Calculated properties

[r2SCAN meta-GGA] CaYO4B (No. 62): shear modulus = 50 GPa, E-modulus = 129 GPa
[r²SCAN with HSE06 band edges] MgCdO2 (Cm), interstitial H, in the growth that favours it most: defect formation energy at the valence band maximum (q = +1) = -1.41 eV, defect formation energy at the valence band maximum (q = 0) = 0.95 eV
[r²SCAN+rVV10] MoO3-II (No. 11): softest optical mode frequency at q = 0 (negative if unstable) = 99.24 cm⁻¹
[HSE06, with r²SCAN's spin-orbit correction] LaSr2SbO6 (No. 14): computed photodiode band gap = 5.59 eV
[r2SCAN meta-GGA] Zn4Ca3Ge4 (No. 71): absorptive part of the interband relative permittivity at 0.5 eV = 13, absorptive part of the interband relative permittivity at 0.75 eV = 13, absorptive part of the interband relative permittivity at 1 eV = 11, absorptive part of the interband relative permittivity at 1.25 eV = 11, absorptive part of the interband relative permittivity at 1.5 eV = 9.9, absorptive part of the interband relative permittivity at 2 eV = 17
[r2SCAN meta-GGA] PaCsB2O6 (No. 31): energy above the hull (EAH) = 7 meV per atom, cohesive energy Ec = 6.65 eV/atom, ρ = 4.66 g/cm^3, formation energy per atom including spin-orbit coupling = -3.010 eV/atom
[r2SCAN meta-GGA] In3B2NAs4 (No. 160): volume per atom = 20 Å3/atom
[r²SCAN+rVV10] Bi2IrBa5 (No. 62): occupation n_5p per Ba atom = 6.0, centre of gravity of the occupied Ba 5p states with respect to the Fermi energy = -14.11 eV, occupation n_5d per Ir atom = 8.8, centre of gravity of the occupied Ir 5d states with respect to the Fermi energy = -1.99 eV, occupation n_6s per Bi atom = 1.8, centre of gravity of the occupied Bi 6s states with respect to the Fermi energy = -10.17 eV
[r²SCAN+rVV10] La8As3NTe4 (No. 166): reflectance (λ = 450 nm) = 27 %, reflectance (λ = 550 nm) = 28 %, reflectance (λ = 633 nm) = 22 %, reflectance (λ = 650 nm) = 21 %
[r²SCAN+rVV10] La6As2P3Se (No. 12): Fermi-level DOS projected onto La 5d orbitals (per eV per La atom) = 0.31, Fermi-level DOS projected onto La 4f orbitals (per eV per La atom) = 0.036, Fermi-level DOS projected onto As 4s orbitals (per eV per As atom) = 0.001, Fermi-level DOS projected onto As 4p orbitals (per eV per As atom) = 0.061, Fermi-level DOS projected onto P 3p orbitals (per eV per P atom) = 0.049, Fermi-level DOS projected onto Se 4p orbitals (per eV per Se atom) = 0.035
[mBEEF] ordered Zr0.5Ti0.5Se2 (No. 10), -2% equibiaxial strain in (001): average DOS within approximately ±0.2 eV of the Fermi level = 0.085 states/eV per atom
[r2SCAN meta-GGA] amorphous TiO2, C on O's site, mean over sites (remark: the same calculation in HSE06 failed its lab check; a learned potential made the glass): charge-state transition level (2+/2−) referenced to the VBM = 2.58 eV